CsCl-type TiTc(100)/zircon-type HfSiO4(110) stack / r2SCAN+rVV10 with HSE06 band edges (remark: this method failed a lab check: a barrier's change between two metals on one substrate) / n-type SBH: 2.15 eV / p-type SBH: 5.14 eV
PbSnInMg in No. 99 / HSE06 hybrid DFT / theoretical VBM–CBM gap: 0.00 eV
Ga2Ti2Fe in No. 127, +3% biaxial strain in the (001) plane, other dimensions held / GGA-PBEsol (remark: doubtful) / total energy per atom referenced to zero strain: 22.80 meV per atom
TiAlSiN in No. 186 / MACE-MPA-0 (machine-learned potential) (remark: doubtful: it relaxed to a cell whose proportions differ from the given one's by over 8%) / compression modulus: 153 GPa
Al2NiPt in No. 119, neutral Pt-site vacancy (V_Pt), 36-atom cell, from the pure elements / GGA-PBEsol / defect formation energy: 2.48 eV
Hg2ZnTe3 in Imm2 / PET-OMAD-S (machine-learned potential) / lowest Γ-point phonon frequency excluding acoustic modes (imaginary reported as negative): 18.55 1/cm / orientation-averaged phonon thermal conductivity at 300 K: 0.985 W m-1 K-1 / κl,avg (300 K, no isotope scattering): 0.987 W m-1 K-1
Al4Zn in No. 166, (0001) face / r2SCAN meta-GGA / work function φ: 4.34 eV
FeNiNa2F7 in No. 74 / r2SCAN+U / stiffness matrix element C11: 125 GPa / stiffness matrix element C12: 50.1 GPa / stiffness matrix element C13: 32.9 GPa / stiffness matrix element C22: 112 GPa / stiffness matrix element C23: 45.7 GPa / stiffness matrix element C33: 103 GPa
Al5Zn2Ca in No. 71 / r2SCAN meta-GGA (remark: metallic, and in good metals electrons carry most of the heat) / B/G: 2.11 / speed of sound (longitudinal): 5.78 km s⁻¹ / sound velocity vT (shear mode): 3.11 km s⁻¹ / Debye sound velocity vD: 3.47 km s⁻¹ / TD: 393 K / minimum lattice thermal conductivity: 0.96 W m-1 K-1
YbH2O2Cl in No. 11, Hf replacing Yb (Hf_Yb), 25% Hf / HSEsol / near-Fermi-level density of states (DOS, window half-width ≈ 0.4 eV): 0.282 states/eV per atom
GaTl2CsF6 in No. 166 / r2SCAN meta-GGA / energy separation between the two highest valence bands: 0.00 eV
Ag3PSe4 in No. 31 / DD-r2SCANH with spin-orbit coupling / theoretical VBM–CBM gap: 1.54 eV